First-principles data

Task: estimate the r2SCAN+rVV10 result for GaAlSb2 in R3m, no. 160.
Answer: gap slope with pressure 83.6 meV/GPa, calculated gap slope with log volume -4.74 eV, calculated least direct gap slope with log volume -4.74 eV and hydrostatic bulk modulus 56.6 GPa

Q: What does r2SCANh give for PbRuO3 in P21/m (at 4 GPa)?
A: The calculated band gap is 0.95 eV.

Q: What does r²SCAN give for Co2Ni5Pt4 in C2/m, no. 12?
A: The sizes of spin moments (with spin-orbit coupling, Co) is 2.16 μB, the sizes of spin moments (with spin-orbit coupling, Ni) is 0.88 μB, the sizes of spin moments (with spin-orbit coupling, Pt) is 0.34 μB and the net spin moment (with spin-orbit coupling) is 9.40 μB per formula unit.

Task: estimate the r²SCAN result for Li2LaTcN4 in Pmn2_1, no. 31.
Answer: nearest neighbours (Tc–N) 1.80 Å, nearest neighbours (Li–N) 2.01 Å and nearest neighbours (La–N) 2.47 Å

Q: What does rVV10 give for Cu2RhCo4Ni in P4/mmm, no. 123?
A: The lowest optical phonon at the zone centre (negative if imaginary) is 115.7 cm⁻¹.

Q: What does PET-OMat-S (machine-learned potential) give for AlO in Immm?
A: The volume is 13.0 Å³ per atom.

Task: estimate the r2SCAN+U result for CrSiF6 in P-1, no. 2 (temperature: 600 K).
Answer: median free path (heat carriers) 3.7 nm, median speed (heat carriers) 3.0 km/s and median lifetime (heat carriers) 1.2 ps

Q: What does r2SCAN+U give for CoGa(BO3)2 in R-3, no. 148 (temperature: 300 K)?
A: The median free path (heat carriers) is 84 nm, the median speed (heat carriers) is 5.0 km/s and the median lifetime (heat carriers) is 15 ps.

Q: What does r²SCAN give for HfPd6In5 in Cmmm?
A: The bulk modulus is 134 GPa.

Q: What does r²SCAN give for V4Mo2Ru3 in P-3m1, no. 164?
A: The bulk modulus is 260 GPa.

Task: estimate the r2SCAN+D3(BJ) result for InGaSTe in P-3m1, no. 164.
Answer: lowest optical phonon at the zone centre (negative if imaginary) 19.66 cm⁻¹

Q: What does HSE06 give for Cl on C's site next to interstitial F in 4H-SiC in P63mc?
A: The binding energy (positive if they attract) (Cl_C(+3) + F_i(-1) → Cl_C–F_i(+2)) is 2.12 eV, the binding energy (positive if they attract) (Cl_C(+2) + F_i(-1) → Cl_C–F_i(+1)) is 1.69 eV, the binding energy (positive if they attract) (Cl_C(+1) + F_i(-1) → Cl_C–F_i(0)) is 1.37 eV and the binding energy (positive if they attract) (Cl_C(0) + F_i(-1) → Cl_C–F_i(-1)) is 0.91 eV.

Q: What does r²SCAN give for Ca3YRhO6 in R-3c, no. 167?
A: The rms displacement at 298 K (Ca, c) is 0.080 Å, the rms displacement at 298 K (Ca, perpendicular to c) is 0.082 Å, the rms displacement at 298 K (Y, c) is 0.057 Å, the rms displacement at 298 K (Y, perpendicular to c) is 0.071 Å, the rms displacement at 298 K (Rh, c) is 0.051 Å and the rms displacement at 298 K (Rh, perpendicular to c) is 0.059 Å.

Task: estimate the r2SCAN+rVV10 result for SrSnTe2 in R-3m.
Answer: elastic constant (C11) 69.1 GPa, elastic constant (C12) 18.5 GPa, elastic constant (C13) 31.7 GPa, elastic constant (C33) 63.4 GPa, elastic constant (C44) 37.6 GPa and elastic constant (C14) 16.5 GPa

Task: estimate the N12 result for rock-salt TaC in Fm-3m (+1.5% uniaxial strain along [111]).
Answer: lowest optical phonon at the zone centre (negative if imaginary) 583.7 cm⁻¹

Task: estimate the r2SCAN+rVV10 result for amorphous Mg/Ta-doped Al2O3 (14 cation % Mg and 6 cation % Ta) (remark: a learned potential made the glass).
Answer: Cahill-Pohl minimum thermal conductivity at 300 K 1.3 W/(m K), Cahill-Pohl minimum thermal conductivity at high temperature 1.7 W/(m K), longitudinal speed of sound 7.05 km/s and transverse speed of sound 3.87 km/s

Task: estimate the G0W0 with the Bethe-Salpeter equation (from r2SCAN) result for GaAlS3 in Cc, no. 9.
Answer: calculated optical gap by G0W0 and the Bethe-Salpeter equation 3.67 eV, energy of the lowest direct exciton by G0W0 and the Bethe-Salpeter equation 3.69 eV and calculated binding energy of the exciton that the optical gap counts 0.32 eV

Q: What does r2SCAN+rVV10 give for CuAu2Br6 in P21/c?
A: The volume is 26.9 Å³ per atom.

Q: What does HSE06 give for Ga3B4P7 in I-4m2, no. 119 (pressure: 1.5 GPa)?
A: The change in volume is -1.150 %.

Q: What does HSE06 give for a neutral titanium-site vacancy (V_Ti) in TiCrAl6 in P4/mmm, no. 123 (32-atom supercell)?
A: The density of states within about 0.4 eV of the Fermi level is 0.316 states/eV per atom, the spin polarisation near the Fermi level is -24.23 %, the net spin moment of the cell is 11.39 μB and the largest spin moment on one atom is 3.331 μB.

Q: What does HSE06 give for C4H3CuI2N2 in P2_12_12_1, no. 19?
A: The calculated band gap is 2.03 eV.

Q: What does r²SCAN give for neutral antisite aluminum on the iridium sublattice (Al_Ir) in MgIrRhAl in F-43m, no. 216 (32-atom supercell)?
A: The density of states within about 0.4 eV of the Fermi level is 0.213 states/eV per atom.

Q: What does r2SCAN+D4 give for CuTe in P3m1, no. 156?
A: The density is 6.68 g/cm³, the energy above competing phases is 29 meV/atom and the states at Fermi level is 0.48 per eV per atom.
In the lab, CuTe (orthorhombic, Pmmn) shows a density of 7.09 g/cm³ (298 K).

Task: estimate the r²SCAN result for CrRhPd2 in P4/mmm, no. 123.
Answer: unscreened plasma energy of free electrons 5.36 eV, least unscreened plasma energy over polarisations 5.23 eV, lowest plasmon 8.51 eV, plasmonic quality −ε1/ε2 at 633 nm 0.93, sunlight absorbed by an opaque piece 26 % and daylight through a 10 nm film 24 %